DFT results

[DFT-r2SCAN] La2TaMoN5 (P21): elastic shear modulus = 57.6 GPa, E = 141 GPa, transverse contraction ratio = 0.23, mass density = 8.08 g/cm3
[r2SCAN+D3(BJ)] CaCuBN (P4/nmm): DOS within ~0.4 eV of E_F = 0.245 states/eV per atom
[DFT-HSE06] W, substitutional Y (Y(W)), sublattice concentration 1/32: substitutional energy = 2.52 eV
[DFT-r2SCAN] TaCoNiTi (F-43m) (remark: doubtful: the cells may be in different spin or electronic states, so their differences needn't come from the stated change): mass density = 10.24 g/cm3, ⟨d_NN⟩ = 2.632 Å, unit-cell parameter a = 6.079 Å, average of the 8 shortest interatomic distances from the Ti site = 2.632 Å
[EAM (force field)] WPt2Ni (I4/mmm, no. 139) (remark: without LO-TO splitting): maximum zone-center phonon frequency (no LO-TO splitting) = 205 cm^-1
[DFT (LDA)] Mg2Sc2Rh3 (R-3m, no. 166): DOS within ~0.2 eV of E_F = 0.450 states/eV per atom
[DFT (LDA)] GaAs (P4_2/mnm, no. 136), +3.6% (001) biaxial strain: lowest zone-center optical phonon frequency (negative if imaginary) = 34.01 cm^-1
[mBEEF] Co6NiSn2Si2 (P3m1, no. 156), same cell size and shape as Co6NiGe2Si2: calculated energy gap = 0.00 eV